{"formula": "tetragonal InZn3Ba2Ge4", "sg": "P-4m2, tetragonal", "xc": "r²SCAN", "mean Bader charge (Ba) [e]": 1.25, "mean Bader charge (Zn) [e]": 0.09, "mean Bader charge (In) [e]": 0.25, "mean Bader charge (Ge) [e]": -0.76}
{"formula": "rhombohedral Fe8Hf3Mg", "sg": "R3m, rhombohedral", "xc": "r²SCAN", "mean Bader charge (Mg) [e]": 1.56, "mean Bader charge (Hf) [e]": 1.29, "mean Bader charge (Fe) [e]": -0.68}
{"formula": "monoclinic Pd2P2O7", "sg": "C2/c, monoclinic", "xc": "r²SCAN", "mean Bader charge (Pd) [e]": 1.07, "mean Bader charge (P) [e]": 3.86, "mean Bader charge (O) [e]": -1.41}
{"formula": "La2YIr4Ge3", "sg": "P-4m2", "xc": "r²SCAN", "mean Bader charge (La) [e]": 1.61, "mean Bader charge (Y) [e]": 1.57, "mean Bader charge (Ir) [e]": -1.21, "mean Bader charge (Ge) [e]": 0.01}
{"formula": "orthorhombic Ru3Ti2Ge", "sg": "Cmmm, orthorhombic", "xc": "r²SCAN", "mean Bader charge (Ti) [e]": 1.48, "mean Bader charge (Ru) [e]": -1.02, "mean Bader charge (Ge) [e]": 0.11}
{"formula": "Mg3Ag", "sg": "P63cm", "xc": "r²SCAN", "mean Bader charge (Mg) [e]": 1.35, "mean Bader charge (Ag) [e]": -4.05}
{"formula": "tetragonal CuCoLa2N", "sg": "P4/mmm, tetragonal", "xc": "r²SCAN", "mean Bader charge (La) [e]": 1.40, "mean Bader charge (Co) [e]": -0.06, "mean Bader charge (Cu) [e]": -1.15, "mean Bader charge (N) [e]": -1.60}
{"formula": "Mg3Al2", "sg": "P4132", "xc": "r²SCAN", "mean Bader charge (Mg) [e]": 1.33, "mean Bader charge (Al) [e]": -1.99}
{"formula": "monoclinic Ga2Au4Sr3", "sg": "C2/m, monoclinic", "xc": "r²SCAN", "mean Bader charge (Sr) [e]": 1.42, "mean Bader charge (Au) [e]": -1.12, "mean Bader charge (Ga) [e]": 0.11}
{"formula": "monoclinic NbCsS3", "sg": "P21/m, monoclinic", "xc": "r2SCAN+rVV10", "mean Bader charge (Cs) [e]": 0.83, "mean Bader charge (Nb) [e]": 1.98, "mean Bader charge (S) [e]": -0.94}
{"formula": "tetragonal CrTmO4", "sg": "I4122, tetragonal", "xc": "r2SCAN+U", "mean Bader charge (Tm) [e]": 2.28, "mean Bader charge (Cr) [e]": 2.11, "mean Bader charge (O) [e]": -1.10}
{"formula": "Zr4Ag3Au", "sg": "P4mm", "xc": "r²SCAN", "mean Bader charge (Zr) [e]": 0.85, "mean Bader charge (Ag) [e]": -0.72, "mean Bader charge (Au) [e]": -1.24}